DFT results

Heusler Zn2AuAg by G0W0@r2SCAN -> G0W0 electron inelastic mean free path at 2 eV 27.0 nm, hole IMFP at 2 eV (G0W0) 15.5 nm